Pt2O3F2 in #12
functional: DFT-r2SCAN
net moment per formula unit: 0.00 μB

CuSrNa in #63
functional: DFT-r2SCAN
net moment per formula unit: 0.00 μB

NiMnCoFe in #47
functional: DFT-PBEsol
remark: not the ground state
net moment per formula unit: 4.32 μB

ScHfRh2 in Fm-3m
functional: DFT-r2SCAN
net moment per formula unit: 0.00 μB

FeCoCsO4 in #82
functional: DFT-r2SCAN
net moment per formula unit: 10.00 μB

CoCuBi4O8 in #103
functional: r2SCAN+U
net moment per formula unit: 2.00 μB

Li2PdAs in F-43m
functional: DFT-r2SCAN
net moment per formula unit: 0.00 μB

RuScLaBaSiO3 in #129
functional: DFT-PBEsol
net moment per formula unit: 0.00 μB

MnK5H8 in #65
functional: DFT-r2SCAN
net moment per formula unit: 0.00 μB

Rh2CoSe6 in #12
functional: DFT-r2SCAN
net moment per formula unit: 0.00 μB

MgMnCl4 in P2/m
functional: MGGAC
remark: other calculations of this phase find no net moment
net moment per formula unit: 5.00 μB

PdCoGe in #129
functional: AM05
net moment per formula unit: 0.43 μB

chromium disulfide in #164
functional: DFT (LDA)
net moment per formula unit: 2.06 μB

IrFeTaTi in #216
functional: DFT-PBEsol
net moment per formula unit: 1.50 μB

trisodium borate in #44
functional: DFT-r2SCAN
net moment per formula unit: 0.00 μB

FeGeSb2 in I-42d
functional: DFT-r2SCAN
net moment per formula unit: 0.00 μB

ErLaCl6 in #147
functional: r2SCAN+rVV10
remark: 4f moments left out
net moment per formula unit: 0.00 μB

AgAu3Mn4O12 in #204
functional: PBE+U
remark: another spin order may be lower
net moment per formula unit: 14.2 μB

HgMg3S4 in #215
functional: DFT-HSE06
net moment per formula unit: 0.00 μB

V2HfS4Se2 in #164
functional: HSE06+D3(BJ)
remark: another spin order may be lower
net moment per formula unit: 2.00 μB

AlMn3C in #221
functional: WC
remark: other calculations of this phase find no net moment
net moment per formula unit: 3.66 μB

NiNaO3 in #10
functional: r2SCAN+U
net moment per formula unit: 1.09 μB

Ni8YCa3 in #160
functional: DFT (LDA)
net moment per formula unit: 0.00 μB

InHf2B in #194
functional: DFT-r2SCAN
net moment per formula unit: 0.00 μB

lithium orthotellurate in #148
functional: DFT-HSE06
net moment per formula unit: 0.00 μB

calcium iodide in #61
functional: DFT-r2SCAN
net moment per formula unit: 0.00 μB

In4Te7Cl2 in #10
functional: r2SCAN+rVV10
net moment per formula unit: 0.00 μB

pilsenite (Bi4Te3)
functional: rev-vdW-DF2
net moment per formula unit: 0.00 μB

Li3MnNi4O8 in C2/m
functional: DFT-r2SCAN
net moment per formula unit: 0.00 μB

Rh2FeCr in #47
functional: DFT-r2SCAN
net moment per formula unit: 0.00 μB

CrPdSe3 in #11
functional: r2SCAN+rVV10
net moment per formula unit: 0.00 μB

MgCaS2 in #166
functional: r2SCAN+rVV10
net moment per formula unit: 0.00 μB